In3Ga5O12 [Ia-3d] by HSE06 -> theoretical least direct gap 3.39 eV
La1 Np4 O12 [C2/m] by HSE06 -> theoretical least direct gap 2.04 eV
Be2 Cu1 Na2 O4 [C2/m] by HSE06 -> theoretical least direct gap 3.84 eV
O5 Sr1 Tl1 V1 [C2/c] by HSE06 -> theoretical least direct gap 3.47 eV
chalcopyrite AgFeSe2 [I-42d] by HSEsol -> theoretical least direct gap 1.72 eV
C4H5GdN2O7S [P21/c] by r²SCAN+rVV10 -> theoretical least direct gap 3.87 eV
Ba1 O7 Sn2 Zn2 [I4/mmm] by r²SCAN -> theoretical least direct gap 2.57 eV, theoretical band gap with spin-orbit coupling 1.83 eV
Br8 In3 Na3 Pb1 [R-3m] by HSE06 -> theoretical least direct gap 3.58 eV, theoretical band gap with spin-orbit coupling 2.82 eV, theoretical least direct gap with spin-orbit coupling 3.21 eV
Ba2 Bi1 I1 [R-3m] by r²SCAN+rVV10 -> theoretical least direct gap 1.14 eV, theoretical band gap with spin-orbit coupling 0.61 eV
YCrPaO6 [P312] by HSE06 -> theoretical least direct gap 2.08 eV, theoretical band gap with spin-orbit coupling 2.06 eV
Ge2 N5 V1 Y2 [P21], NSP calculation by r²SCAN -> theoretical least direct gap 1.67 eV
half-Heusler TiPtSn by HSE06+D3 -> theoretical least direct gap 2.32 eV
Ce1 K2 O12 W3 [R-3m] by HSE06 -> theoretical least direct gap 3.34 eV, theoretical band gap with spin-orbit coupling 3.27 eV, theoretical least direct gap with spin-orbit coupling 3.27 eV
B4 magnesium selenide by r²SCAN+rVV10 -> theoretical least direct gap 3.33 eV; vs experimental value: MgSe (zincblende, F-43m): band gap 4.0 eV
Al1 Cr1 Se3 [P21/m] by HSE06 -> theoretical least direct gap 1.79 eV
La3(SeO3)4F [P63mc] by r²SCAN -> theoretical least direct gap 4.79 eV